InRu<sub>2</sub>Y<sub>6</sub> [Immm] by DFT (r2SCAN) => nearest neighbours (Ru–Ru) 2.57 Å, nearest neighbours (Y–Ru) 2.75 Å, nearest neighbours (Ru–In) 3.14 Å, nearest neighbours (Y–In) 3.17 Å